First-principles data

DFT-PBEsol gives Zn6PdTi (C2/m) a V/N of 14 A^3/atom.
r2SCAN+rVV10 gives PtCoSe4 (C2/m) a V_zz(Co) of 2.64 ×10²¹ V/m², an asymmetry parameter of the electric field gradient at Co of 0.36, a size of the Co NMR quadrupolar coupling C_Q of 26.9 MHz and a maximum cobalt nuclear quadrupole resonance (NQR) frequency of 5.68 MHz.
DFT-r2SCAN gives CuTlPO4 (C2/c) a c_V(298 K) of 0.343 J/g·K.
DFT-r2SCAN predicts that RuNb2Ta3 (Imma) has an imaginary dielectric function ε_2 (interband only) at 3 eV of 19 and an imaginary dielectric function ε_2 (interband only) at 5 eV of 16.
DFT-r2SCAN gives Co9TbSi4 (I4/mcm) a width of the photon-energy range with hyperbolic dispersion of 0.00 eV and a mean imaginary dielectric constant ε₂ due to interband transitions at wavelengths of 800 to 2500 nm of 47.
DFT-r2SCAN gives CsV2O13I3 (Ima2) an E_above_hull of 0.0 meV/atom, a cohesive energy (E_coh) of 3.95 eV per atom, a ρ of 4.61 g/cm3 and a SOC-corrected formation energy of -1.265 eV per atom.
DFT-r2SCAN gives the (100) surface of NaMn3AlO8 (P21) a surface formation energy of 0.9 J m-2.
r2SCAN+rVV10 predicts that PuPbK2Te4 (P2/m) has a separation of the two highest valence bands in the VBM spin channel of 0.00 eV.
r2SCAN with spin–orbit coupling gives C10H10N4OS (P-1) a spin-splitting energy ΔE (VB) of 0.00 meV, a spin-splitting coefficient α_VB of 0.00 eV Å, a conduction-band spin splitting of 0.00 meV and a CB spin-splitting coefficient α of 0.00 eV Å.
r2SCAN+rVV10 predicts that a hexagonal PtSb(10-10)/cubic RuSi(110) stack has a shortest film–substrate distance of 2.37 angstrom and an interfacial dipole of -0.52 eV.
r2SCAN+rVV10 predicts that amorphous Al52Si30Y18 oxynitride with 13% N (remark: a learned potential made the glass) has a mean Born charge of Al of 2.73 e, a mean Born charge of N of -2.20 e, a mean Born charge of O of -1.90 e, a mean Born charge of Si of 3.14 e and a mean Born charge of Y of 3.63 e.
DFT-r2SCAN gives Ni6CaB4 (P-3m1) a wavelength of the reflectance dip of 440 nm and a reflectivity at the dip wavelength of 40 %.